Calculated properties

Task: estimate the GGA-PBE result for Ag (#225).
Answer: ⟨v_F⟩ 14.16 10⁵ m/s